Formula & Symmetry & Method & Formation energy [eV per atom] \\
\hline
LaBiNb2O8 & C2 & r²SCAN+rVV10 & -2.9 \\